Computed values

| crystal | symmetry | case | theory | remark | electron band mass [m_e] |
|---|---|---|---|---|---|
| Ga4TaNb3O16 | C2 | -2.4% uniaxial strain along [001] | r2SCAN meta-GGA | - | 1.32 |
| ZnMgSiO$_4$ | Cm, monoclinic | - | LAK | - | 0.40 |
| PbCaTe$_2$ | R-3m, rhombohedral | - | r2SCAN meta-GGA | - | 0.23 |
| TiSiO$_4$ | P2/c, monoclinic | - | DFT (PBEsol) | - | 1.53 |
| GaNa$_4$Cl$_5$ | C2/m, monoclinic | - | r2SCAN meta-GGA | - | 1.47 |
| NpAcRb$_2$Se$_4$ | P2/m, monoclinic | - | r2SCAN+rVV10 | - | 0.53 |
| ThCaLi$_2$Te$_4$ | P2/m, monoclinic | - | r2SCAN+rVV10 | - | 0.59 |
| Er$_2$Ba$_3$O$_5$F$_2$ | I4/mmm, tetragonal | - | r2SCAN meta-GGA | - | 0.55 |
| InBiO$_3$ | Pna2$_1$, orthorhombic | - | r2SCAN+rVV10 | - | 1.18 |
| Ag2Li2TiS4 | Cm | - | DFT (PBEsol) | - | 1.17 |
| C$_{10}$H$_6$Cl$_2$N$_2$S$_2$ | P-1, triclinic | P = 4 GPa | rVV10 | - | 0.71 |
| C$_2$H$_5$N$_{11}$O$_2$ | P-1, triclinic | P = 1.5 GPa | r2SCAN+D3(BJ) | doubtful | 8.19 |